DFT results

At the r²SCAN+rVV10 level, Rb4Zr3Te16 (space group C2/c) shows a m_h at 7° to [100] of 0.75 m_e, a m* of holes at 7° from the normal to (001) of 2.4 m_e and an effective hole mass parallel to b of 9.8 m_e. According to r²SCAN, nickel disulphide (space group Pnnm) has an effective hole mass along the crystallographic c axis of 0.31 m_e, a hole effective mass along the a axis of 0.50 m_e and an effective hole mass parallel to b of 8.5 m_e. According to r²SCAN+rVV10, TlCaSeI (space group R3m) has a hole effective mass m_h* in the (001) plane of 0.87 m_e and an effective hole mass along the crystallographic c axis of 0.29 m_e. At the r²SCAN+U level, PrFeGe2O7 (space group P2_1/c) shows an effective hole mass parallel to b of 12 m_e, a m_h* (6° from c) of 20 m_e and a hole effective mass at 6° from the a* axis of 35 m_e. At the r²SCAN level, Ag2In2SnS6 (space group C2/m) shows a m_h* (2° from c) of 0.46 m_e, an effective hole mass parallel to b of 0.86 m_e and a hole effective mass at 2° from the a* axis of 0.90 m_e. According to r²SCAN, Zr2FePtBi2 (space group I-42d) has a hole effective mass m_h* in the (001) plane of 1.2 m_e and an effective hole mass along the crystallographic c axis of 8.6 m_e. According to r²SCAN+rVV10, Rb2PtI4Cl2 (space group C2/m) has an effective hole mass parallel to b of 0.52 m_e, an effective hole mass along the crystallographic c axis of 0.62 m_e and a m_h* normal to the bc plane of 10 m_e. According to r²SCAN+U+rVV10, MnSn2F6 (space group C2/c) has a hole effective mass along a direction 4° from [10−1] of 2.1 m_e, an effective hole mass parallel to b of 3.5 m_e and a hole effective mass along a direction 26° from [101] of 7.1 m_e. According to r²SCAN, Nd4Al2O9 (space group P21/c) has an effective hole mass parallel to b of 4.1 m_e, a hole effective mass along a direction 21° from [101] of 8.0 m_e and an effective mass of holes in the [10−1] direction of 11 m_e. At the r²SCAN+rVV10 level, SiP2Se6 (space group R3) shows a hole effective mass m_h* in the (001) plane of 1.3 m_e and an effective hole mass along the crystallographic c axis of 8.8 m_e. According to r²SCAN, Na4PbS4 (space group P-42_1c) has a hole effective mass m_h* in the (001) plane of 1.4 m_e and an effective hole mass along the crystallographic c axis of 2.3 m_e. At the r²SCAN+rVV10 level, Sr2PI (space group R-3m) shows a hole effective mass m_h* in the (001) plane of 2.7 m_e and an effective hole mass along the crystallographic c axis of 4.5 m_e. At the r²SCAN+rVV10 level, silver aluminum ditelluride (space group Pmn2_1) shows a hole effective mass along the a axis of 0.20 m_e, an effective hole mass along the crystallographic c axis of 0.93 m_e and an effective hole mass parallel to b of 2.0 m_e. According to r²SCAN+rVV10, C4H8O2S2 (space group P2_1/c) has an effective hole mass parallel to b of 3.6 m_e, an effective mass of holes in the [10−1] direction of 3.9 m_e and a hole effective mass along a direction 22° from [101] of 7.7 m_e. At the r²SCAN level, Li4BiSc3S8 (space group R-3m) shows a hole effective mass m_h* in the (001) plane of 0.68 m_e and an effective hole mass along the crystallographic c axis of 1.6 m_e. According to r²SCAN+rVV10, C4H6ClCuN10 (space group P2/c) has an effective hole mass along the crystallographic c axis of 1.8 m_e.